Calculated properties

At the HSE06 level, Cs<sub>4</sub>Sr<sub>4</sub>AsPBi<sub>2</sub> (space group I4mm) shows a wavenumber of the lowest-lying optical phonon at the Brillouin zone centre (negative if imaginary) of 18.41 cm^-1. At the r2SCAN+rVV10 level, La<sub>2</sub>OSe<sub>2</sub> (space group Pnma) (at 300 K) shows a lattice thermal conductivity of 2.3 W/m·K, an isotopically pure κ<sub>ph</sub> of 2.3 W/m·K, a lattice contribution to the thermal conductivity with 100 nm grains of 1.7 W/m·K, a phononic thermal diffusivity of 1.5 mm²/s, a volumetric heat capacity at constant volume of 1.54 MJ/(m³ K) and a C<sub>v</sub>-weighted anharmonic phonon linewidth as % of frequency of 1.9. At the PBEsol level, Mg<sub>4</sub>SnSiO<sub>8</sub> (space group P3m1) shows a harmonic average of the effective mass of holes over crystal directions of 3.389 m₀. At the HSE06+D3(BJ) level, an atomically thin sheet of SbAt<sub>3</sub> (space group R-3) (1 layer) shows a surface electron affinity χ of 4.0 eV. At the mBEEF level, the (100) surface of Au5BiS4 (space group P-1) (12.1 Å film) shows a surface electron affinity χ of 4.9 eV. At the BEEF-vdW level, SnSiSSe3 (space group P3m1) shows a formation energy from the elements of -0.3 eV per atom. According to Ziman's formula (on r2SCAN's electron-phonon coupling, with PBEsol's spin-orbit correction), Ta5SeS (space group I4mm) (spin-orbit: if heavy) has a temperature coefficient of the phonon-limited resistivity at 300 K (r2SCAN, with any spin-orbit correction) of 0.355 % per K. According to r2SCAN, SrMgIrZn<sub>2</sub> (space group P4/mmm) has an average interband dielectric loss factor ε″ over the 800–2500 nm band of 3.1. According to r2SCAN+rVV10, BaSm<sub>2</sub>Te<sub>4</sub> (space group Pnma) has a m<sub>e</sub>* of 0.46 m₀. According to r2SCAN+D3(BJ), BTe3O3F15 (space group P63/m) (+3% biaxial strain in the (0001) plane, other dimensions held) has a m<sub>e</sub>* of 1.21 m₀. According to r2SCAN, LaAg<sub>2</sub>Al<sub>4</sub>Si (space group P4/nmm) has a bulk elastic modulus of 91 GPa. According to r2SCAN, CrNi<sub>5</sub>Sb (space group P4/mmm) has a C<sub>abs</sub>/V of a small sphere in water (400–700 nm) of 13 μm²/μm³ and a C<sub>abs</sub>/V of a small sphere in water (700–1350 nm) of 3.1 μm²/μm³. According to r2SCAN+rVV10 shifted to the HSE06 gap, BiSb3Te6 (space group R-3m) has a zero-frequency electronic refractive index of 5.82, a high-frequency dielectric constant ε<sub>∞</sub> of 33.9, an index of refraction n for 589 nm light of 6.07, a birefringence Δn at long wavelengths of 0.460, a birefringence at 589 nm of 2.023 and a direct absorption edge (α = 1 μm⁻¹) of 0.72 eV. At the r2SCAN with spin–orbit coupling level, LaFe2SiC (space group Cmcm) shows a magneto-crystalline anisotropy energy density K<sub>MCA</sub> of 2.12 MJ/m³ and an E<sub>MCA</sub> of 0.50 meV per magnetic atom. At the r2SCAN level, Cu<sub>6</sub>MnWSe<sub>8</sub> (space group P-4m2) shows a m(Mn) of 3.48 Bohr magnetons. According to PBEsol, BaSn3S4 (space group Cmmm) (on the lattice of BaPb3S4) has a bulk elastic modulus of 46 GPa.